KH3Se2O8 (space group P21/c), F on O's site, site 4e at 0.38 0.22 0.88 by r2SCAN with HSE06 band edges => transition level above valence band (0/-1) 2.80 eV, transition level below conduction band (0/-1) 3.03 eV
I-42m Zr3GeO8(001) on P21/c TaON(100) by r2SCAN+rVV10 with HSE06 band edges => valence offset (film less substrate) -1.66 eV, conduction offset (film less substrate) 0.979 eV
CoAu₃Sn₆ (space group P2₁/c) by r²SCAN => net magnetic moment 0.00 μB per atom
La₂MnTiO₆ (space group P2₁/c) by r2SCAN+U => elastic constant (C44) 89.7 GPa, elastic constant (C55) 80.2 GPa, elastic constant (C66) 67.5 GPa, elastic constant (C15) -0.6 GPa, elastic constant (C25) 6.9 GPa, elastic constant (C35) -7.9 GPa
Sr₃Au₄Si₂ (space group C2/m) by r²SCAN => unscreened plasma energy of free electrons 2.93 eV, least unscreened plasma energy over polarisations 1.20 eV, lowest plasmon 8.66 eV, plasmonic quality −ε1/ε2 at 633 nm 0.31, sunlight absorbed by an opaque piece 40 %, daylight through a 10 nm film 37 %
CaZrV2O8 (space group I-4m2) by Boltzmann equation in the hybrid HSE06 => share of the lattice thermal conductivity that is tunnelling between modes at 300 K by the Boltzmann equation in HSE06 11.62 %, ratio of the best direction's lattice thermal conductivity to the worst's at 300 K by the Boltzmann equation in HSE06 1.39, lattice thermal conductivity in its worst direction at 300 K by the Boltzmann equation in HSE06 4.65 W/(m K), mean width of the phonons, as a share of their frequency, in HSE06 at 300 K 2.7 %, mean lattice thermal conductivity at 300 K by the Boltzmann equation in HSE06 5.25 W/(m K)
AgGa4 (space group Cmcm) by r²SCAN => electrons per atom (filled shells, Ag 4d) 9.7, band centre from the Fermi level (filled shells, Ag 4d) -5.50 eV, electrons per atom (filled shells, Ga 4s) 1.2, band centre from the Fermi level (filled shells, Ga 4s) -6.07 eV, electrons per atom (filled shells, Ga 4p) 2.0, band centre from the Fermi level (filled shells, Ga 4p) -3.67 eV
zircon (ZrSiO₄) by AFQMC on the volume (against r2SCAN) => correction by AFQMC to the volume -0.9 %
Mn2RhPt (space group I4/mmm) by r²SCAN => net magnetic moment 0.00 μB per atom
RhF₄ (space group Fdd2), 600 K by r²SCAN => median free path (heat carriers) 16 nm, median speed (heat carriers) 2.3 km/s, median lifetime (heat carriers) 6.1 ps
NaLiU₂S₅ (space group I4/m) by r²SCAN => electron mass (in the ab plane) 7.2 m_e
C14H12O4S8 (space group P-1) by r2SCAN+rVV10 => energy above hull 308 meV/atom, cohesive energy 4.59 eV/atom, density 1.84 g/cm³
VRhPt (space group Cmcm) by r²SCAN => shear modulus 113 GPa, Young's modulus 296 GPa, Poisson ratio 0.32, density 13.9 g/cm³, hydrostatic bulk modulus 268 GPa, universal anisotropy index 0.19
NiGeO₂ (10-2) (space group P2₁) by r2SCAN+U (remark: perhaps lowered by a distortion) => surface energy 0.67 J/m²
dehydroxylated pyrophyllite (Al₂Si₄O₁₁) (space group P-1) by SevenNet-l3i5+D3(BJ) (machine-learned potential) (remark: without LO-TO splitting) => highest zone-center phonon frequency 1104 cm⁻¹
Na3VO3S (space group R3c) by r²SCAN => field gradient Vzz (Na) -1.20 ×10²¹ V/m², field gradient's asymmetry (Na) 0.12, quadrupole coupling size (Na) 3.01 MHz, highest NQR line (Na) 1.51 MHz, field gradient Vzz (V) 4.88 ×10²¹ V/m², field gradient's asymmetry (V) 0.00
MoO(P2O7) (space group C2/m) by r2SCAN+rVV10 => isochoric specific heat at 298 K 0.610 J/(g K)
TiW (10-1) (space group P2₁/m), terminated by Ti₂W over TiW₂ by r²SCAN => outer atoms move out from slab middle (W) -0.25 Å
P63/mmc Ta2GaC(0001) on Fm-3m LiBr(100) by r2SCAN+rVV10 => shortest distance across 2.78 Å, interface dipole 2.13 eV
Ga8As7P (space group F-43m) by r²SCAN => electronic permittivity 11.3, ionic permittivity 1.98, refractive index 3.36, birefringence 0.000, reflectance below the gap 0.293, electronic polarisability 66.3 Å³ per formula unit [measured: GaAs0.875P0.125 (alloy, F-43m): refractive index 3.41 (polycrystal, at 1030 nm, 300 K, Se- or Te-doped, n~1e18 cm-3); GaP0.125As0.875 (alloy, F-43m): electronic permittivity 10.46 (single crystal, 300 K, infrared optical measurement)]
Mg₂Pt₃O₈ (space group C2/m), interstitial platinum (Ptᵢ) by r2SCAN with HSE06 band edges (remark: further charges may be stable) => emission width at 300 K (electron capture at charge +2) 0.34 eV
Ir₃In₂Al (space group P4/mmm) by PET-OMAD-S (machine-learned potential) => lowest optical phonon at the zone centre (negative if imaginary) 57.84 cm⁻¹
RaSr₃Co₄O₁₂ (space group P1) by r2SCAN+U shifted to the HSE06 gap => refractive index at long wavelengths 2.33, electronic permittivity 5.44, refractive index at 589 nm 2.51, birefringence at long wavelengths 0.306, birefringence at 589 nm 0.375, Abbe number 8.6
V₆O₁₃ (space group Cm) by r2SCAN+U => plasma frequency 1.28 eV, rms Fermi velocity 3.61 ×10⁵ m/s, resistivity times mean free path 111 ×10⁻¹⁶ Ω m², lowest plasma frequency 0.11 eV, highest plasma frequency 2.17 eV, resistivity times mean free path along best axis 39.2 ×10⁻¹⁶ Ω m²
AuIrS₂ (space group P6₃/mmc) by r2SCAN shifted to the HSE06 gap => computed onset above band gap 0.35 eV, onset of direct absorption at 10 per μm 2.45 eV, direct absorption at 589 nm 0.00 per μm, efficiency of an ideal solar cell 0.5 μm thick by direct absorption 11.7 %
CuIn₅Te₈ (space group P-42m), 300 K by r2SCAN+rVV10 => frequency below which heat is carried (50%) 26 cm-1, frequency below which heat is carried (90%) 53 cm-1
titanium aluminide (110) on a SrAs(10-10) substrate by r2SCAN+rVV10 => shortest distance across 2.59 Å, interface dipole 1.36 eV
Mg₂Mo₃O₈ (space group P6₃mc) by r2SCAN+U => mean linear thermal expansion (100 K) 1.3 ppm/K, mean linear thermal expansion (200 K) 4.1 ppm/K, mean linear thermal expansion (300 K) 5.8 ppm/K, mean linear thermal expansion (400 K) 6.7 ppm/K, mean linear thermal expansion (500 K) 7.1 ppm/K, mean linear thermal expansion (700 K) 7.6 ppm/K
SrTa2O6 (space group Pnma) by HSE06 => formation energy -3.13 eV per atom
full-Heusler Ru₂VGe by r²SCAN => volume 13.4 Å³ per atom
Sr₂Mg₆Zn (space group C2/m) by r²SCAN => interband ε2 (0.5 eV) 115, interband ε2 (0.75 eV) 75, interband ε2 (1 eV) 40, interband ε2 (1.25 eV) 27, interband ε2 (1.5 eV) 19, interband ε2 (2 eV) 10
La2Cu2O2TeSe (space group P4mm), holes by HSE06+SOC => Seebeck coefficient at 900 K (doping 1e+18 per cm³) 633 μV/K, Seebeck coefficient at 900 K (doping 1e+19 per cm³) 436 μV/K, Seebeck coefficient at 900 K (doping 1e+20 per cm³) 249 μV/K, Seebeck coefficient at 900 K (doping 1e+21 per cm³) 112 μV/K